First-principles data

PdZr3S6 [R-3]
functional: DFT-r2SCAN
remark: metallic, and in good metals electrons carry most of the heat
K/μ: 2.42
longitudinal sound velocity: 4.56 km/s
transverse elastic wave velocity vt: 2.35 km/s
average acoustic velocity: 2.63 km/s
Debye temperature TD: 285 K
theoretical minimum κL: 0.68 W m⁻¹ K⁻¹

ScNb₄C₄ [I4/m]
functional: DFT-r2SCAN
heat of formation: -0.74 eV per atom